{"formula": "intermetallic Ti₄Mo₃Ni", "sg": "Pmmm", "xc": "DFT (r2SCAN)", "CIE 1976 lightness": 80, "a* (CIELAB colour)": 2, "CIELAB b*": 2, "C* (CIELAB color)": 3}
{"formula": "La₂MgCu₄Si₃ (lanthanum magnesium copper silicide)", "sg": "P4̄m2", "xc": "DFT (r2SCAN)", "partial DOS of La 5d states at EF per eV and La atom": 0.78, "partial DOS of La 4f states at EF per eV and La atom": 0.077, "partial DOS of Cu 3d states at EF per eV and Cu atom": 0.11, "partial DOS of Si 3p states at EF per eV and Si atom": 0.36}
{"formula": "LaMg2Zn2", "sg": "I4/mmm", "xc": "DFT (r2SCAN)", "remark": "elastically unstable", "density ρ [g/cm3]": 4.60}
{"formula": "Ag₃Mg₂O₆Sb", "sg": "P3₁12", "xc": "DFT (r2SCAN)", "phonon frequency ω of the mode with the highest Raman intensity [cm-1]": 537, "area percentage of the strongest Raman peak": 52, "scattering efficiency of the strongest Raman line [×10⁻⁹ per cm per sr]": 220, "Raman scattering efficiency integrated over the whole spectrum [×10⁻⁹ per cm per sr]": 430, "⟨ε∞⟩": 4.93}
{"formula": "InAl11O17", "sg": "P63/mmc", "xc": "DFT (r2SCAN)", "E_f [eV/atom]": -3.2}
{"formula": "As₂K₂Si", "sg": "Ibam", "xc": "r2SCAN+rVV10", "per-axis rms displacement of K atoms from equilibrium at 0 K [angstrom]": 0.067, "per-axis rms displacement of Si atoms from equilibrium at 0 K [angstrom]": 0.051, "per-axis rms displacement of As atoms from equilibrium at 0 K [angstrom]": 0.048}
{"formula": "intermetallic Al₃RhGa₂", "sg": "Immm", "xc": "MACE-MPA-0 (machine-learned potential)", "arithmetic mean of the Voigt and Reuss shear moduli [GPa]": 33.20, "isotropic Young's modulus in the Voigt–Reuss–Hill (VRH) scheme [GPa]": 88.49, "Voigt-Reuss-Hill Poisson ratio ν_VRH": 0.333, "longitudinal sound velocity vl (polycrystalline) [km s⁻¹]": 4.903, "speed of sound (shear waves, polycrystal) [km s⁻¹]": 2.456, "Debye temperature ΘD from the average sound velocity [K]": 323.8}
{"formula": "MnInF₅ (manganese indium fluoride)", "sg": "C2/c", "xc": "r2SCAN+U", "Bader partial charge averaged over Mn sites [e]": 1.69, "Bader partial charge averaged over In sites [e]": 2.22, "Bader partial charge averaged over F sites [e]": -0.78}
{"formula": "PaOTe", "sg": "P4/nmm", "xc": "r2SCAN+rVV10", "Pa 6d orbital occupancy per atom": 2.0, "centroid of the occupied Pa 6d PDOS (EF = 0) [eV]": -5.34, "Pa 5f orbital occupancy per atom": 1.8, "centroid of the occupied Pa 5f PDOS (EF = 0) [eV]": -1.84, "O 2p orbital occupancy per atom": 4.6, "centroid of the occupied O 2p PDOS (EF = 0) [eV]": -6.50}
{"formula": "intermetallic Sc₅ZrCu₄", "sg": "P4/mmm", "xc": "DFT (r2SCAN)", "density ρ [g/cm3]": 5.17, "energy relative to competing phases [meV atom⁻¹]": 20, "cohesive energy (E_coh) [eV/atom]": 4.35, "total density of states (TDOS) at EF [per eV per atom]": 0.74}
{"formula": "BaO₁₀Sc₂Si₃", "sg": "P2₁/m", "xc": "DFT (r2SCAN)", "E_f [eV/atom]": -3.4}
{"formula": "BHf₂O₈P", "sg": "I4̄m2", "case": "temperature: 300", "xc": "Boltzmann equation in r2SCAN", "lattice thermal conductivity (κxx + κyy + κzz)/3 at 300 K (r2SCAN, BTE) [W/m·K]": 18.29, "κ_lat along the lowest-conductivity axis (T = 300 K, r²SCAN) [W/m·K]": 17.0, "anisotropy factor κ_lat(max)/κ_lat(min) at T = 300 K from the BTE with the r2SCAN meta-GGA": 1.23, "average frequency-normalised phonon linewidth at 300 K (Boltzmann transport, r2SCAN) [%]": 1.05, "r2SCAN BTE coherent share of κ_lat at 300 K [%]": 2.08}
{"formula": "Rb2P3", "sg": "Fmmm", "xc": "r2SCAN+rVV10", "E_f [eV/atom]": -0.6}
{"formula": "LaScGe2", "sg": "Pnma", "xc": "DFT (r2SCAN)", "electric field gradient Vzz at La [×10²¹ V/m²]": 7.04, "EFG asymmetry parameter η at the La site": 0.02, "size of the La NMR quadrupolar coupling CQ [MHz]": 35.1, "highest ν_NQR(La) [MHz]": 7.51, "electric field gradient Vzz at Sc [×10²¹ V/m²]": 0.84, "EFG asymmetry parameter η at the Sc site": 0.60}
{"formula": "Ba2GaSbS5", "sg": "Cmc21", "xc": "r2SCAN+rVV10", "Ba 5p orbital occupancy per atom": 6.0, "mean energy of the filled barium 5p states measured from the valence band edge [eV]": -12.28, "Ga 4s orbital occupancy per atom": 1.0, "mean energy of the filled gallium 4s states measured from the valence band edge [eV]": -7.61, "Ga 4p orbital occupancy per atom": 1.7, "Sb 5s orbital occupancy per atom": 1.9}
{"formula": "Hf₆Zr₂N (hafnium zirconium nitride)", "sg": "Fm3̄m", "xc": "DFT (r2SCAN)", "plasma energy ħω_p [eV]": 4.33, "vF,rms [×10⁵ m/s]": 3.95, "ρλ [×10⁻¹⁶ Ω m²]": 11.0}